At the r2SCAN+U level, CrInSbO6 [P42nm, no. 102] shows a unit cell volume (18 atoms) of 202.7 Å³ and a volume per atom of 11.26 Å³.
At the DFT-PBEsol level, the Ra-Rh-Al compound RaRhAl4 [Pmma, no. 51] shows a unit cell volume (Z = 2) of 261.1 Å³.
At the DFT-r2SCAN level, the Ba-Ca-Zn compound BaCaZn [P4/mmm, no. 123] shows a unit cell volume of 220.1 Å³ and a number of formula units Z of 2.
At the DFT-PBEsol level, Ti2Ni4ZnAl [P-3m1] shows a unit cell volume of 102.8 Å³, a number of atoms in the cell of 8 and a volume per atom of 12.85 Å³.
At the DFT-r2SCAN level, the Y-Ni-Cu-Ga compound YNiCuGa2 [I-4m2, no. 119] shows a unit cell volume (Z = 2) of 165.4 Å³ and a volume per atom of 16.54 Å³.
According to PET-OMAD-S (machine-learned potential), PdSi2 (palladium silicide) [Fm-3m, no. 225] has a unit cell volume (12 atoms) of 190.5 Å³.
According to DFT-PBEsol, Mg4CI4 [I4/mmm, no. 139] has a unit cell volume (Z = 2) of 428.1 Å³.
According to DFT-PBEsol, MnCeOTe2 [C2/m, no. 12] has a unit cell volume of 415.7 Å³ and a number of formula units Z of 4.
According to r2SCAN+rVV10, C16H30Si2 [P-1, no. 2] has a unit cell volume of 429.1 Å³ and a number of formula units Z of 1.
According to r2SCAN-L, lithium orthothiophosphate [P-43m, no. 215] has a unit cell volume (8 atoms) of 153.6 Å³.
According to EAM (force field), Pt2CuAl5 [Cmmm] (remark: doubtful: it relaxed to a cell whose proportions differ from the given one's by over 8%) has a unit cell volume of 241.9 Å³, a number of atoms in the cell of 16 and a volume per atom of 15.12 Å³.
At the MACE-MPA-0 (machine-learned potential) level, HfZrCN [Cm] shows a unit cell volume (Z = 2) of 99.56 Å³ and a volume per atom of 12.44 Å³.
According to vdW-DF3-opt2, the La-Ni compound La3Ni [Pnma, no. 62] has a unit cell volume (16 atoms) of 462.7 Å³ and a volume per atom of 28.92 Å³.
At the MACE-MPA-0 (machine-learned potential) level, GaIn4PAs4 [I-4m2, no. 119] shows a unit cell volume of 558.0 Å³ and a number of formula units Z of 2.
At the PET-OMAD-S (machine-learned potential) level, Be4Te3S [P-43m, no. 215] shows a unit cell volume of 159.7 Å³, a number of formula units Z of 1 and a volume per atom of 19.97 Å³.
At the PET-MAD-S 1.6 (machine-learned potential) level, GeSi9 [R3m, no. 160] shows a unit cell volume (hexagonal axes) of 611.9 Å³ and a number of formula units Z of 3.
According to DFT-HSE06, inverse spinel cobalt gallate [Imma, no. 74] has a unit cell volume of 286.7 Å³, a number of formula units Z of 4 and a volume per atom of 10.24 Å³.
According to DFT (LDA), Na3H2F [P-3m1, no. 164] has a unit cell volume of 72.56 Å³, a number of atoms in the cell of 6 and a volume per atom of 12.09 Å³.
At the DFT-PBEsol level, RbSbF4 [C2, no. 5] shows a unit cell volume (12 atoms) of 232.6 Å³.
At the HISS level, the W-Mo-Ru compound WMoRu2 [Pmmm, no. 47] shows a unit cell volume of 57.26 Å³ and a number of formula units Z of 1.
At the MS2 level, ZrTa3C4 (zirconium tantalum carbide) [Pm-3m, no. 221] shows a unit cell volume of 91.16 Å³, a number of atoms in the cell of 8 and a volume per atom of 11.39 Å³.
At the DFT-r2SCAN level, CaV4S8 (calcium vanadium sulfide) [Cm, no. 8] shows a unit cell volume (Z = 2) of 535.3 Å³.
According to DFT-PBE, wurtzite indium(III) nitride [P63mc, no. 186] has a unit cell volume (4 atoms) of 64.26 Å³.
At the DFT-r2SCAN level, CsSiB3O7 [Pna21, no. 33] shows a unit cell volume (Z = 4) of 649.0 Å³.
At the SevenNet-l3i5 (machine-learned potential) level, Co2PtNiP2 (cobalt platinum nickel phosphide) [P-62m, no. 189] shows a unit cell volume (Z = 3) of 217.5 Å³.
According to DFT (LDA), hcp metallic lithium has a unit cell volume of 38.26 Å³, a number of atoms in the cell of 2 and a volume per atom of 19.13 Å³.
According to DFT-r2SCAN, Pt6PdCaSr2B2 [R-3m, no. 166] has a unit cell volume (hexagonal axes) of 617.4 Å³ and a number of formula units Z of 3.
At the rev-vdW-DF2 level, TlInAl2Br8 [P-1] shows a unit cell volume (Z = 1) of 355.9 Å³.
At the r2SCAN+rVV10 level, BiSF [P3m1, no. 156] shows a unit cell volume of 60.03 Å³ and a number of atoms in the cell of 3.
According to DFT-HSE06, Hf2PdP (hafnium palladium phosphide) [Cmcm, no. 63] has a unit cell volume (16 atoms) of 297.1 Å³ and a volume per atom of 18.57 Å³.
At the optB88-vdW level, LiCuSc2Se4 (lithium copper scandium selenide) [I-42m, no. 121] shows a unit cell volume (Z = 2) of 407.8 Å³.
At the DFT-r2SCAN level, Mn6S4SeTe [Cm, no. 8] (remark: not the ground state) shows a unit cell volume (24 atoms) of 587.8 Å³.